Simulation summary

BeCaO₂ in I-42d, tetragonal
functional: r2SCAN meta-GGA
cell volume V (Z = 4): 161.6 Å³

LaFCl₂ in R3m, rhombohedral
functional: SevenNet-l3i5+D3(BJ) (machine-learned potential)
unit cell volume (hexagonal axes): 280.7 Å³
number of formula units Z: 3